r2SCAN+DMFT at 600 K with a fixed double counting predicts that AlMn₃Nb₂ (space group P6₃/mmc, hexagonal) has a DMFT luminous transmittance of a 10 nm thick metallic film of 16 %, an E_g from paramagnetic DMFT optics of 0.0 eV, an optical spectral weight ratio SW_DMFT/SW_band (0.5 eV cutoff) of 83 %, a DMFT-calculated linear absorption coefficient for 5000 nm light of 27.8 per μm, a reflectivity at 5000 nm (DMFT) of 84 % and a solar-weighted absorptance of a smooth, flat surface from dynamical mean-field theory of 35.2 %.